Simulation summary

r²SCAN+rVV10 gives BeHPO₄·6H₂O (space group P1, No. 1) a unit-cell volume (Z = 1) of 195.0 Å³.
PBE gives 4H-Ag (space group P63/mmc) a unit-cell volume (4 atoms) of 71.45 Å³ and a volume per atom of 17.86 Å³.
r2SCAN gives CsRb₂IrH₆ (space group Fm3̄m, No. 225) a unit-cell volume of 698.0 Å³, a number of atoms in the cell of 40 and a volume per atom of 17.45 Å³.
r2SCAN predicts that SrNiPt (space group P6₃/mmc, No. 194) has a unit-cell volume of 129.7 Å³ and a number of formula units Z of 2.
r2SCAN gives HfAgSn2 (space group I4/mmm) a unit-cell volume of 343.4 Å³, a number of atoms in the cell of 16 and a volume per atom of 21.46 Å³.
PBE predicts that wurtzite InN (space group P63mc) has a unit-cell volume of 63.96 Å³ and a number of formula units Z of 2.
r²SCAN+rVV10 predicts that V₂Cr₃ (space group I4/mmm, No. 139) has a unit-cell volume (10 atoms) of 118.9 Å³.
LDA gives NaYF₄ (space group R3̄m, No. 166) a unit-cell volume (hexagonal axes, Z = 3) of 231.8 Å³.
r2SCAN gives FeCo₂Rh₉ (space group P4/mmm, No. 123) a unit-cell volume of 160.3 Å³, a number of formula units Z of 1 and a volume per atom of 13.36 Å³.
MACE-MPA-0 (machine-learned potential) predicts that Zr₃Cu₂AuGa₃Sn₃ (space group P1̄, No. 2) has a unit-cell volume of 223.7 Å³ and a number of formula units Z of 1.
N12 predicts that Mo₂RhCo (space group I4/mmm, No. 139) has a unit-cell volume of 108.3 Å³ and a number of atoms in the cell of 8.
PBEsol gives Zn₂Cd₂SSe₂Te (space group Amm2, No. 38) a unit-cell volume of 409.0 Å³ and a number of formula units Z of 2.